First-principles data

* PtAu2Cu9 (space group #164): WC unit cell volume (12 atoms) 152.3 Å³
* Ga5N2As2Sb (space group #8): GGA-PBEsol conventional cell volume (20 atoms) 366.0 Å³
* Nb3V (space group #225): r²SCAN+rVV10 conventional cell volume 272.8 Å³, number of formula units Z 4, volume per atom 17.05 Å³
* calcium cyanamide (space group #166): PET-MAD-S 1.6 (machine-learned potential) unit cell volume (hexagonal axes, Z = 3) 175.9 Å³
* YAl2N3 (space group #164): PET-MAD-S 1.6 (machine-learned potential) conventional cell volume (Z = 1) 61.93 Å³
* SrAl3Si (space group #129): GGA-PBEsol volume of the conventional unit cell 208.2 Å³, number of formula units Z 2, volume per atom 20.82 Å³
* Cu2PtRuO5 (space group #10): r²SCAN cell volume V 404.6 Å³, number of formula units Z 4
* Ag2Cu (space group #129): WC unit cell volume (6 atoms) 90.84 Å³, volume per atom 15.14 Å³
* Rb2KTlBr4 (space group #10): r²SCAN unit-cell volume (8 atoms) 312.6 Å³, volume per atom 39.08 Å³
* platinum tribromide (space group #15): r²SCAN unit cell volume 898.1 Å³, number of formula units Z 8
* BaCa2Zn4ON4 (space group #166): r²SCAN unit cell volume (hexagonal axes, Z = 3) 484.9 Å³
* hauerite (manganese disulfide) (space group #205): AM05 unit cell volume (12 atoms) 159.8 Å³
* Ca4Ni7In6 (space group #229): r²SCAN cell volume V (34 atoms) 642.3 Å³, volume per atom 18.89 Å³
* MgZn4SSe4 (space group R3m): PET-OMat-S (machine-learned potential) cell volume V (hexagonal axes) 706.6 Å³, number of formula units Z 3, volume per atom 23.55 Å³
* ordered Rb0.5Li0.5Se (space group #194): GGA-PBEsol conventional cell volume 222.7 Å³, number of atoms in the cell 8, volume per atom 27.84 Å³
* Al7P5As2 (space group I-4m2): GFN1-xTB (tight binding) unit-cell volume (Z = 2) 601.0 Å³